Ga1 Sr6 Zn1 (space group No. 139); DFT (r2SCAN); atomisation energy per atom: 2.04 eV per atom; volumetric mass density: 3.28 g/cm^3
Br11 Na1 (space group No. 2); r2SCAN+rVV10; atomisation energy per atom: 1.75 eV per atom; volumetric mass density: 3.95 g/cm^3
Ba7Ca3 (space group Amm2); DFT (r2SCAN); atomisation energy per atom: 2.03 eV per atom; volumetric mass density: 3.05 g/cm^3
Au3 Ba1 Sr6 (space group No. 11); DFT (r2SCAN); atomisation energy per atom: 2.78 eV per atom; volumetric mass density: 4.92 g/cm^3; heat of formation with spin-orbit effects included: -0.478 eV per atom